Simulation summary

| Compound | Space group | Case | Theory | Result |
|---|---|---|---|---|
| GeAs2O7 | P-1, #2 | absolute temperature 300 K | r²SCAN | κL,a 9.7 W/m·K; LTC along the b-axis 6.5 W/m·K; lattice thermal conductivity κl in the c direction 5.5 W/m·K |
| alpha-Ba2ZrF8 | - | absolute temperature 300 K | r²SCAN | κL,a 0.88 W/m·K; LTC along the b-axis 1.4 W/m·K; lattice thermal conductivity κl in the c direction 1.3 W/m·K |
| InAl4S7 | Pmn21 | at 600 K | r²SCAN | lattice thermal conductivity κL 1.6 W/m·K; isotopically pure lattice thermal conductivity 1.6 W/m·K; phonon thermal conductivity for a grain size of 100 nm 1.2 W/m·K; lattice thermal diffusivity 1.0 mm²/s; ρc_v 1.63 MJ/(m³ K); specific-heat-weighted anharmonic phonon linewidth in percent of frequency 3.1 |
| LaYO2(O2) | Cm, #8 | absolute temperature 600 K | r²SCAN | κL,a 4.4 W/m·K; LTC along the b-axis 4.4 W/m·K; lattice thermal conductivity κl in the c direction 3.4 W/m·K |